Calculated properties

* NiRbSbF6 [P3, no. 143]: r2SCAN+U energy separation between the spin-up and spin-down valence band maxima 0.06 eV, opposite-spin CBM relative to the overall CBM 0.63 eV
* C13H13CuKN2O3S [P-1, no. 2]: r2SCAN+rVV10 energy separation between the spin-up and spin-down valence band maxima 0.01 eV, opposite-spin CBM relative to the overall CBM 0.91 eV
* Eu2FeH6 [Fm-3m]: DFT-r2SCAN energy separation between the spin-up and spin-down valence band maxima 1.63 eV, opposite-spin CBM relative to the overall CBM 0.24 eV
* CH3EuO7S [P41, no. 76]: r2SCAN+rVV10 energy separation between the spin-up and spin-down valence band maxima 0.15 eV, opposite-spin CBM relative to the overall CBM 3.92 eV
* U2LaO7 [P21/m, no. 11]: r2SCAN+U energy separation between the spin-up and spin-down valence band maxima 1.30 eV, opposite-spin CBM relative to the overall CBM 0.07 eV
* C4H12CoO9 [Cc, no. 9]: r2SCAN+U+rVV10 energy separation between the spin-up and spin-down valence band maxima 0.27 eV, opposite-spin CBM relative to the overall CBM 0.03 eV
* NpMoO6H2 [P-1, no. 2]: r2SCAN+U energy separation between the spin-up and spin-down valence band maxima 1.07 eV, opposite-spin CBM relative to the overall CBM 0.65 eV
* FeSb3P6O24 [R3, no. 146]: r2SCAN+U energy separation between the spin-up and spin-down valence band maxima 0.13 eV, opposite-spin CBM relative to the overall CBM 0.21 eV